First-principles data

At the HSE12s level, the (100) surface of Zn4STe3 in I-42m (14.7 Å film) shows a surface electron affinity of 3.44 eV. At the r2SCAN level, In₂Zn₄Sr₃ in C2/m, monoclinic shows a wavelength at the reflectance minimum of 410 nm and a reflectivity at the bottom of the spectral dip of 40 %. According to r²SCAN+rVV10, La2AgTe4 in P21/m has a mean atomic volume of 31.3 Å^3/atom. According to r2SCAN, Ta2MnVPt4 in Cmmm has a lattice parameter along the a axis of 5.525 Å, a cell length b of 7.968 Å, a c-axis length of 5.521 Å, a density of 17.06 g/cm3 and an average nearest-neighbor distance of 2.754 Å. At the r2SCAN level, Ti2VNi9 in P4/mmm shows a V_zz at the Ti nucleus of -0.02 ×10²¹ V/m², a V_zz at the V nucleus of -1.63 ×10²¹ V/m², an asymmetry parameter of the electric field gradient at V of 0.00, a magnitude of e²qQ/h at the V site of 2.04 MHz and a highest nuclear quadrupole resonance frequency of vanadium of 0.438 MHz. At the r²SCAN+rVV10 level, melt-quenched amorphous Si₀.₄₄C₀.₂₆O₀.₀₆H₀.₂₄ (ρ = 2.116 g/cm³) (remark: a learned potential made the glass) shows a k_min(300 K) in the Cahill-Pohl model of 1.3 W m⁻¹ K⁻¹, a Cahill-Pohl minimum thermal conductivity at high temperature of 1.6 W m⁻¹ K⁻¹, a longitudinal sound velocity v_l of 7.11 km s⁻¹ and a transverse elastic wave velocity of 4.37 km s⁻¹. According to r²SCAN+U, Na₂CoSe₂O₈ in P-1, triclinic has an energy above the ground-state hull of 25 meV atom⁻¹ and a density of 3.64 g/cm3. At the r2SCAN level, Sc3Zr3RhTe2 in P-62m shows a width of the hyperbolic region of 0.00 eV and a ⟨ε_2^inter⟩ (800–2500 nm) of 37. According to r2SCAN, ZnAgPd₆ in P4/mmm, tetragonal has a ⟨ε_2^inter⟩ (800–2500 nm) of 33. At the r²SCAN with HSE06 band edges level, a substitutional aluminum impurity at the silicon site (AlSi) in CdCu₂SiSe₂S₂ in C2, monoclinic (in the growth that favours it most) shows a formation energy ΔE_f with the Fermi level at the center of the bandgap of 0.44 eV. According to r²SCAN+rVV10, NaZn(OH)3 in P42bc has a mean atomic volume of 9.3 Å^3/atom. At the r²SCAN+rVV10 level, La₄BaS₆ in Cmcm, orthorhombic shows a V_zz at the Ba nucleus of 8.34 ×10²¹ V/m², an asymmetry parameter of the electric field gradient at Ba of 0.34, a magnitude of e²qQ/h at the Ba site of 47.6 MHz and a highest nuclear quadrupole resonance frequency of barium of 24.2 MHz. At the r²SCAN+rVV10 level, NbTlLiCl₆ in P-31c, trigonal shows an energy above the ground-state hull of 51 meV atom⁻¹, an atomisation energy per atom of 3.68 eV atom⁻¹, a density of 3.53 g/cm3 and a formation energy E_f calculated with spin–orbit coupling (SOC) of -1.594 eV atom⁻¹. At the r2SCAN level, CdZr₂ in I4/mmm, tetragonal shows a N_4d(E_F) of Zr in states/(eV·Zr atom) of 1.02 and a N_4d(E_F) of Cd in states/(eV·Cd atom) of 0.010. At the r2SCAN level, Zn₂GeS₄ in I-42m, tetragonal (at 600 K) shows a median MFP of heat-carrying phonons of 71 nm, a median speed of heat-carrying phonons of 2.7 km s⁻¹ and a median τ of heat-carrying phonons of 22 ps. At the r²SCAN+rVV10 with HSE06 band edges level, the nickel disilicide (111)/monoclinic hafnium oxide (10-1) interface (remark: this method failed a lab check: a barrier's change between two metals on one substrate) shows an electron injection barrier of 1.98 eV and a hole injection barrier of 3.68 eV. At the r2SCAN level, the 119Sn Mössbauer spectrum of Pd5Au6Sn in Immm shows a Sn isomer shift δ (vs. CaSnO₃ or SnO₂) of 1.72 mm/s, a Sn quadrupole splitting of -1.21 mm/s, a V_zz at the Sn nucleus of 14.5 ×10²¹ V/m² and an asymmetry parameter of the electric field gradient at Sn of 0.14. According to r2SCAN, BiFeSe in Pbca has an occupation n_3d per Fe atom of 6.6, an occupied Fe 3d band centre relative to E_F of -3.09 eV, an occupation n_6s per Bi atom of 1.9, an occupied Bi 6s band centre relative to E_F of -11.17 eV, an occupation n_6p per Bi atom of 3.2 and an occupied Bi 6p band centre relative to E_F of -3.21 eV. According to r²SCAN+rVV10, Zn₃Cs₂GeP₄ in C222, orthorhombic has an energy offset between the first and second valence bands of 0.00 eV. At the r²SCAN+rVV10 level, CdI2 in P-3m1 (at 300 K) shows a v_median of heat carriers along the axis of smallest κ of 0.99 km s⁻¹ and a median relaxation time of heat-carrying phonons along the lowest-κ direction of 42 ps. According to r2SCAN, Mn₆Ta₃Ti₃Ge₅Si in P-62m, hexagonal has a mean atomic volume of 14.9 Å^3/atom. At the r2SCAN level, the (1 0 0) facet of arsenopyrite-type RuAsS shows a surface energy σ of 1.27 J/m2. According to r2SCAN, UYAsO in P4/nmm, tetragonal has a first-neighbor distance r(U–O) of 2.40 Å and a first-neighbor distance r(Y–As) of 2.89 Å. According to LDA, Al₃CuSc₂ in P3m1, trigonal has an E_f of -0.48 eV atom⁻¹.